DFT results

Ti₅TaCo₆ (space group Immm, #71); r2SCAN; unit cell volume (24 atoms): 324.7 Å³; volume per atom: 13.53 Å³